DFT results

According to r2SCAN, VPt2 on SiGe(001) has an interface energy of -0.32 J/m².
At the r2SCAN level, V₂B₃ on β-Ga₂O₃(001) shows an interface energy of 2.24 J/m².
According to r2SCAN, Er₅Si₃ on Ge(111) has an interface energy of -0.55 J/m².
At the r2SCAN level, ErAu on AlP(001) shows an interface energy of 0.15 J/m².
At the r2SCAN level, Rh2Si on CdZnTe2(001) shows an interface energy of 1.19 J/m².
At the r2SCAN level, ScZn on 4H-SiC(000-1) shows an interface energy of 1.58 J/m².
According to r2SCAN, VSi₂ on Si(100), with S segregated at the interface has an interface energy of 1.51 J/m².